{"compound": "Cs₃AcSc₂Te₆", "space_group": "C2/m", "method": "r2SCAN+rVV10", "unit cell volume [Å³]": 932.4, "number of atoms in the cell": 24}